Q: What does MACE-MPA-0 (machine-learned potential) give for ordered In0.5Ga0.25Al0.25N (space group P3m1)?
A: The cell volume V is 216.5 Å³ and the number of atoms in the cell is 16.

Task: estimate the SevenNet-0 (machine-learned potential) result for In2Pb7 (space group P-31m).
Answer: unit cell volume 280.1 Å³ and number of atoms in the cell 9

Task: estimate the r²SCAN+rVV10 result for Ca4As2S (space group I-42d).
Answer: unit cell volume 677.6 Å³ and number of formula units Z 4

Task: estimate the DFT (PBEsol) result for Hf3Ge3N8 (space group R3).
Answer: cell volume (hexagonal axes, 42 atoms) 560.1 Å³

Q: What does r2SCAN meta-GGA give for Sc3Ru (space group Cmcm)?
A: The unit cell volume (16 atoms) is 336.6 Å³.

Q: What does r2SCAN meta-GGA give for ordered In0.75Al0.25P0.25Sb0.75 (space group Amm2)?
A: The unit cell volume is 499.4 Å³, the number of atoms in the cell is 16 and the volume per atom is 31.21 Å³.

Q: What does DFT-LDA give for KPbF3 (space group Pmmn)?
A: The cell volume (Z = 2) is 184.6 Å³ and the volume per atom is 18.46 Å³.

Q: What does r2SCAN meta-GGA give for Sc6CoPtCu4 (space group C2/m)?
A: The cell volume V is 402.1 Å³ and the number of formula units Z is 2.